Simulation summary

With r2SCAN+rVV10, we obtain for Zn₄CuBa₄ [P4₂/nmc, No. 137] a cell volume of 569.3 Å³ and a number of formula units Z of 2.

Calculations on V₃ScRb₂F₁₂ [R3̄m, No. 166] with r2SCAN+U yield a cell volume (hexagonal axes, Z = 3) of 879.7 Å³ and a volume per atom of 16.29 Å³.